Calculated properties

Ca<sub>2</sub>AgCuS<sub>2</sub>F<sub>2</sub> in P-4m2, no. 115 by rSCAN → hole effective mass (harmonic mean over directions) 1.036 m_0
Al5AgSeS7 in R3m by PBEsol → hole effective mass (harmonic mean over directions) 0.870 m_0
P2-type NaCoO<sub>2</sub> by PBEsol → hole effective mass (harmonic mean over directions) 4.424 m_0
ordered MoSe<sub>0.5</sub>Te<sub>1.5</sub> in P2/m, no. 10, 2D form, 2L by rVV10 → hole effective mass (harmonic mean over directions) 0.705 m_0